Computed values

Within r²SCAN, ScCo3C in Pm-3m is found to have a colour parameter L* of 75, a CIELAB a* of 3, a color parameter b* of 2 and a colour coordinate C* (CIELAB) of 4.
C24H22Cl6N6O4Zn in C2 was studied in r2SCAN+rVV10 shifted to the HSE06 gap, where its RI at 589 nm (vibration direction 49° from a) equals 1.66, its index of refraction along b at a wavelength of 589 nm equals 1.73 and its refractive index at 589 nm at 34° to the c axis equals 1.86.